Calculated properties

When CuAs3O8 [C2/m] is calculated with r2SCAN+SOC (remark: The undoped crystal's own electrons and holes change the coefficient by 10 μV/K or more up to 10²⁰ per cm³ at 300 K, up to 10²¹ at 600 K and up to 10²¹ at 900 K, and the second set's often at heavier doping and lower temperature too. Those values, of which some even have their sign reversed, hang on the gap, and on giving electrons and holes the same relaxation time. r2SCAN usually makes a gap too narrow. HSE06 gives these bands a gap of 0.96 eV; The holes are so heavy that they may hop rather than move in bands, which the calculation assumes), the intrinsic S at T = 300 K along the principal axis with the smallest σ is -119 μV K⁻¹, the intrinsic S at T = 600 K along the principal axis with the smallest σ is -74 μV K⁻¹ and the intrinsic S at T = 900 K along the principal axis with the smallest σ is -68 μV K⁻¹. When MgAuO2 [No. 65] is calculated with r2SCAN+SOC (remark: The undoped crystal's own electrons and holes change the coefficient by 10 μV/K or more up to 10²⁰ per cm³ at 300 K, up to 10²⁰ at 600 K and up to 10²¹ at 900 K, and the second set's often at heavier doping and lower temperature too. Those values, of which some even have their sign reversed, hang on the overlap, and on giving electrons and holes the same relaxation time. r2SCAN can close a real gap. HSE06 gives these bands a gap of 0.37 eV), the undoped thermopower at 300 K with ∇T along a is 25 μV K⁻¹, the undoped thermopower at 600 K with ∇T along a is 51 μV K⁻¹, the undoped thermopower at 900 K with ∇T along a is 72 μV K⁻¹, the thermopower S (undoped, b direction, 300 K) is -119 μV K⁻¹, the thermopower S (undoped, b direction, 600 K) is -110 μV K⁻¹ and the thermopower S (undoped, b direction, 900 K) is -105 μV K⁻¹.